{"formula": "C6H8Cl6Cu2N4", "sg": "P-1", "xc": "rVV10", "remark": "not the ground state", "net moment per formula unit [μB]": 2.00}
{"formula": "ErZnAsO", "sg": "P4/nmm", "xc": "DFT-r2SCAN", "remark": "4f moments left out", "total magnetic moment [μB per formula unit]": 0.00}